Simulation summary

Sc4Pt2CuZn in R-3m by DFT (r2SCAN) → absorption cross section per particle volume (C_abs/V) for a small sphere immersed in water, 400 to 700 nm 26 μm²/μm³, absorption cross section per particle volume (C_abs/V) for a small sphere immersed in water, 700 to 1350 nm 7.6 μm²/μm³